compound	symmetry	theory	result
WFe4Ge	Imma	r²SCAN	energy above the convex hull 103 meV/atom; cohesive energy per atom 5.04 eV atom⁻¹; electronic density of states at the Fermi level N(EF) 0.50 per eV per atom; Sommerfeld constant without mass enhancement 7.02 mJ/(mol K²); mass per unit volume 10.47 g/cm³; formation enthalpy with spin-orbit coupling 0.052 eV atom⁻¹
Na2GaAs2	C2/m	r²SCAN	energy above the convex hull 77 meV/atom; cohesive energy per atom 2.62 eV atom⁻¹; electronic density of states at the Fermi level N(EF) 0.16 per eV per atom; Sommerfeld constant without mass enhancement 1.90 mJ/(mol K²); mass per unit volume 3.79 g/cm³
Y₄GaTeS₂	No. 10	r²SCAN	energy above the convex hull 74 meV/atom; cohesive energy per atom 5.12 eV atom⁻¹; electronic density of states at the Fermi level N(EF) 0.41 per eV per atom; Sommerfeld constant without mass enhancement 7.68 mJ/(mol K²); mass per unit volume 5.25 g/cm³; formation enthalpy with spin-orbit coupling -1.682 eV atom⁻¹
FeRhPt₂	No. 123	r²SCAN	energy above the convex hull 74 meV/atom; cohesive energy per atom 5.56 eV atom⁻¹; electronic density of states at the Fermi level N(EF) 0.66 per eV per atom; Sommerfeld constant without mass enhancement 6.28 mJ/(mol K²); mass per unit volume 15.91 g/cm³; formation enthalpy with spin-orbit coupling -0.186 eV atom⁻¹
YAu₄	No. 87	r²SCAN	energy above the convex hull 0.0 meV/atom; cohesive energy per atom 4.18 eV atom⁻¹; electronic density of states at the Fermi level N(EF) 0.30 per eV per atom; Sommerfeld constant without mass enhancement 3.50 mJ/(mol K²); mass per unit volume 15.21 g/cm³; formation enthalpy with spin-orbit coupling -0.623 eV atom⁻¹
MgZrPtZn	No. 216	r²SCAN	energy above the convex hull 7 meV/atom; cohesive energy per atom 4.36 eV atom⁻¹; electronic density of states at the Fermi level N(EF) 0.46 per eV per atom; Sommerfeld constant without mass enhancement 4.36 mJ/(mol K²); mass per unit volume 9.09 g/cm³; formation enthalpy with spin-orbit coupling -0.715 eV atom⁻¹
Ag₃PdBr₈	No. 166	r2SCAN+rVV10	energy above the convex hull 43 meV/atom; cohesive energy per atom 2.47 eV atom⁻¹; electronic density of states at the Fermi level N(EF) 0.83 per eV per atom; Sommerfeld constant without mass enhancement 23.5 mJ/(mol K²); mass per unit volume 5.51 g/cm³
Ba4RhAgZn2	P-6m2	r2SCAN+rVV10	energy above the convex hull 21 meV/atom; cohesive energy per atom 2.90 eV atom⁻¹; electronic density of states at the Fermi level N(EF) 0.68 per eV per atom; Sommerfeld constant without mass enhancement 12.88 mJ/(mol K²); mass per unit volume 4.89 g/cm³
La₆NiSn₂	No. 225	r²SCAN	energy above the convex hull 60 meV/atom; cohesive energy per atom 4.38 eV atom⁻¹; electronic density of states at the Fermi level N(EF) 0.87 per eV per atom; Sommerfeld constant without mass enhancement 18.36 mJ/(mol K²); mass per unit volume 6.72 g/cm³; formation enthalpy with spin-orbit coupling -0.513 eV atom⁻¹
Sc₃RhPt₂	No. 65	r²SCAN	energy above the convex hull 18 meV/atom; cohesive energy per atom 6.03 eV atom⁻¹; electronic density of states at the Fermi level N(EF) 0.58 per eV per atom; Sommerfeld constant without mass enhancement 8.16 mJ/(mol K²); mass per unit volume 10.02 g/cm³; formation enthalpy with spin-orbit coupling -1.203 eV atom⁻¹
PtCdSn	No. 166	r²SCAN	energy above the convex hull 0.0 meV/atom; cohesive energy per atom 3.79 eV atom⁻¹; electronic density of states at the Fermi level N(EF) 0.38 per eV per atom; Sommerfeld constant without mass enhancement 2.70 mJ/(mol K²); mass per unit volume 10.83 g/cm³; formation enthalpy with spin-orbit coupling -0.428 eV atom⁻¹
SrPd₃As₂	No. 12	r²SCAN	energy above the convex hull 46 meV/atom; cohesive energy per atom 4.04 eV atom⁻¹; electronic density of states at the Fermi level N(EF) 0.47 per eV per atom; Sommerfeld constant without mass enhancement 6.66 mJ/(mol K²); mass per unit volume 8.06 g/cm³
U3Fe2Ge7	Cmmm	r²SCAN	energy above the convex hull 9 meV/atom; cohesive energy per atom 4.72 eV atom⁻¹; electronic density of states at the Fermi level N(EF) 0.60 per eV per atom; Sommerfeld constant without mass enhancement 16.9 mJ/(mol K²); mass per unit volume 9.96 g/cm³; formation enthalpy with spin-orbit coupling -0.315 eV atom⁻¹
Mo₂P (dimolybdenum phosphide)	No. 11	r²SCAN	energy above the convex hull 12 meV/atom; cohesive energy per atom 5.34 eV atom⁻¹; electronic density of states at the Fermi level N(EF) 0.50 per eV per atom; Sommerfeld constant without mass enhancement 3.51 mJ/(mol K²); mass per unit volume 8.32 g/cm³
Pd₅Al	No. 189	r²SCAN	energy above the convex hull 41 meV/atom; cohesive energy per atom 4.44 eV atom⁻¹; electronic density of states at the Fermi level N(EF) 0.68 per eV per atom; Sommerfeld constant without mass enhancement 9.60 mJ/(mol K²); mass per unit volume 10.55 g/cm³
LaGa₂Ge₂	No. 164	r²SCAN	energy above the convex hull 38 meV/atom; cohesive energy per atom 3.97 eV atom⁻¹; electronic density of states at the Fermi level N(EF) 0.34 per eV per atom; Sommerfeld constant without mass enhancement 4.00 mJ/(mol K²); mass per unit volume 6.17 g/cm³
Ti₃NbSb	No. 2	r²SCAN	energy above the convex hull 62 meV/atom; cohesive energy per atom 4.90 eV atom⁻¹; electronic density of states at the Fermi level N(EF) 0.70 per eV per atom; Sommerfeld constant without mass enhancement 8.20 mJ/(mol K²); mass per unit volume 6.61 g/cm³; formation enthalpy with spin-orbit coupling -0.291 eV atom⁻¹
RbHg2F8	P-1	r²SCAN	energy above the convex hull 0.0 meV/atom; cohesive energy per atom 2.33 eV atom⁻¹; electronic density of states at the Fermi level N(EF) 0.36 per eV per atom; Sommerfeld constant without mass enhancement 9.5 mJ/(mol K²); mass per unit volume 6.08 g/cm³; formation enthalpy with spin-orbit coupling -1.561 eV atom⁻¹
KCu2F8	I422	r²SCAN	energy above the convex hull 142 meV/atom; cohesive energy per atom 3.10 eV atom⁻¹; electronic density of states at the Fermi level N(EF) 0.94 per eV per atom; Sommerfeld constant without mass enhancement 24.4 mJ/(mol K²); mass per unit volume 3.02 g/cm³
RaCe₂EuO₆	No. 26	r²SCAN	energy above the convex hull 47 meV/atom; cohesive energy per atom 6.26 eV atom⁻¹; electronic density of states at the Fermi level N(EF) 1.09 per eV per atom; Sommerfeld constant without mass enhancement 25.7 mJ/(mol K²); mass per unit volume 7.51 g/cm³; formation enthalpy with spin-orbit coupling -3.401 eV atom⁻¹
Sr2Pd4BiSb3	P-4m2	r²SCAN	energy above the convex hull 0.0 meV/atom; cohesive energy per atom 3.78 eV atom⁻¹; electronic density of states at the Fermi level N(EF) 0.39 per eV per atom; Sommerfeld constant without mass enhancement 9.2 mJ/(mol K²); mass per unit volume 8.15 g/cm³; formation enthalpy with spin-orbit coupling -0.774 eV atom⁻¹
Hf₆CoTe₂	No. 189	r²SCAN	energy above the convex hull 6 meV/atom; cohesive energy per atom 5.74 eV atom⁻¹; electronic density of states at the Fermi level N(EF) 0.48 per eV per atom; Sommerfeld constant without mass enhancement 10.26 mJ/(mol K²); mass per unit volume 12.59 g/cm³; formation enthalpy with spin-orbit coupling -0.471 eV atom⁻¹
NbNi₄P₁₆	No. 15	r²SCAN	energy above the convex hull 2 meV/atom; cohesive energy per atom 4.13 eV atom⁻¹; electronic density of states at the Fermi level N(EF) 0.31 per eV per atom; Sommerfeld constant without mass enhancement 15.3 mJ/(mol K²); mass per unit volume 4.41 g/cm³
La₃HfP₅	No. 193	r²SCAN	energy above the convex hull 95 meV/atom; cohesive energy per atom 5.36 eV atom⁻¹; electronic density of states at the Fermi level N(EF) 0.24 per eV per atom; Sommerfeld constant without mass enhancement 5.04 mJ/(mol K²); mass per unit volume 6.19 g/cm³; formation enthalpy with spin-orbit coupling -1.460 eV atom⁻¹
Y₃Co₂Al₅	No. 127	r²SCAN	energy above the convex hull 11 meV/atom; cohesive energy per atom 4.47 eV atom⁻¹; electronic density of states at the Fermi level N(EF) 0.58 per eV per atom; Sommerfeld constant without mass enhancement 13.6 mJ/(mol K²); mass per unit volume 4.65 g/cm³
Sc₃Co₇Zn₂	No. 166	r²SCAN	energy above the convex hull 19 meV/atom; cohesive energy per atom 4.23 eV atom⁻¹; electronic density of states at the Fermi level N(EF) 0.66 per eV per atom; Sommerfeld constant without mass enhancement 18.6 mJ/(mol K²); mass per unit volume 6.80 g/cm³
Ta₄Nb₅Rh₂	No. 12	r²SCAN	energy above the convex hull 32 meV/atom; cohesive energy per atom 7.04 eV atom⁻¹; electronic density of states at the Fermi level N(EF) 0.59 per eV per atom; Sommerfeld constant without mass enhancement 15.3 mJ/(mol K²); mass per unit volume 12.25 g/cm³; formation enthalpy with spin-orbit coupling -0.233 eV atom⁻¹
TaVMn4	F-43m	r²SCAN	energy above the convex hull 148 meV/atom; cohesive energy per atom 4.23 eV atom⁻¹; electronic density of states at the Fermi level N(EF) 0.66 per eV per atom; Sommerfeld constant without mass enhancement 9.36 mJ/(mol K²); mass per unit volume 9.24 g/cm³; formation enthalpy with spin-orbit coupling 0.022 eV atom⁻¹
BaZn₄Sn₁₂	No. 204	r²SCAN	energy above the convex hull 135 meV/atom; cohesive energy per atom 2.78 eV atom⁻¹; electronic density of states at the Fermi level N(EF) 0.41 per eV per atom; Sommerfeld constant without mass enhancement 16.3 mJ/(mol K²); mass per unit volume 6.73 g/cm³; formation enthalpy with spin-orbit coupling -0.009 eV atom⁻¹
Ga₂VO₄	No. 74	r²SCAN	energy above the convex hull 73 meV/atom; cohesive energy per atom 5.24 eV atom⁻¹; electronic density of states at the Fermi level N(EF) 0.11 per eV per atom; Sommerfeld constant without mass enhancement 1.89 mJ/(mol K²); mass per unit volume 5.80 g/cm³
AgRuO₄	No. 88	r²SCAN	energy above the convex hull 15 meV/atom; cohesive energy per atom 4.08 eV atom⁻¹; electronic density of states at the Fermi level N(EF) 0.41 per eV per atom; Sommerfeld constant without mass enhancement 5.88 mJ/(mol K²); mass per unit volume 5.85 g/cm³
HfTi₃Ta	No. 2	r²SCAN	energy above the convex hull 88 meV/atom; cohesive energy per atom 5.60 eV atom⁻¹; electronic density of states at the Fermi level N(EF) 1.01 per eV per atom; Sommerfeld constant without mass enhancement 11.85 mJ/(mol K²); mass per unit volume 8.99 g/cm³; formation enthalpy with spin-orbit coupling 0.071 eV atom⁻¹